DFT results

At the TASK level, As2 Be1 Ge1 (space group I4̄2d) shows a computed difference between the minimum direct gap and the fundamental gap with the TASK functional of 0.51 eV. At the TASK level, Na2 P2 Pd1 (space group Cmcm) shows a computed difference between the minimum direct gap and the fundamental gap with the TASK functional of 0.21 eV.